Computed values

Crystal; Method; Result
P21/c SrNb2O6(010) on I-42d CuGaSe2(110); r2SCAN+rVV10; "work of separation 0.496 J/m²; shortest distance across 1.92 Å; interface dipole -0.915 eV"
Cu2MgSiS4 (010) on Cd2GeAs4 (100); r2SCAN+rVV10; "work of separation 0.603 J/m²; shortest distance across 2.37 Å; interface dipole 0.0857 eV"
Ti(0001) on C-ended Ti3AlC(111) (antiperovskite structure); r2SCAN+rVV10; "work of separation 5.15 J/m²; work of adhesion (at most twice the metal's surface energy) 4.81 J/m²; contact angle 0 degrees; spacing 1.15 Å"
Pt (100) on YbIn (100), fit 3; r2SCAN+rVV10; "work of separation 4.39 J/m²; shortest distance across 2.86 Å; contact potential 3.00 eV"